Simulation summary

r2SCAN+D3(BJ) run on Nb4Se3S5 (Cm), Cm order with 50% unlike pairs finished: calculated band gap = 0.00 eV
r2SCAN+rVV10 run on pyrite-type platinum dibismuthide finished: shear modulus = 34.9 GPa, Young's modulus = 93.6 GPa, Poisson ratio = 0.34, density = 13.3 g/cm³, hydrostatic bulk modulus = 97.9 GPa, universal anisotropy index = 0.55 [observed: density 13.526 g/cm³ (pyrite, 298 K)]
DFT (PBEsol) run on PtSbSr (P6̄m2, hexagonal), neutral H interstitial, 24 atoms/cell finished: density of states within about 0.4 eV of the Fermi level = 0.487 states/eV per atom
r2SCAN+rVV10 run on orthorhombic Rh₂S₃ (100) covered by tetragonal GeO₂ (110) finished: work of separation = 0.899 J/m², shortest distance across = 1.65 Å, interface dipole = 0.799 eV
PBEsol+SOC run on FePb (P6/mmm, hexagonal), uud spin arrangement finished: net moment = 0.30 μB per atom
r2SCAN meta-GGA run on LiY2Os (Fm-3m) finished: colour CIELAB (L*) = 76, colour CIELAB (a*) = -1, colour CIELAB (b*) = 6, colour CIELAB (C*) = 6
r2SCAN meta-GGA run on CHfSeTi (P3̄m1, trigonal) finished: states at the Fermi level per eV per atom of its element (Hf 5d) = 0.17, states at the Fermi level per eV per atom of its element (Ti 3d) = 0.44, states at the Fermi level per eV per atom of its element (C 2p) = 0.024, states at the Fermi level per eV per atom of its element (Se 4p) = 0.027
HSE12s run on NbVMo6 (P4/mmm) finished: density of states within about 0.4 eV of the Fermi level = 0.424 states/eV per atom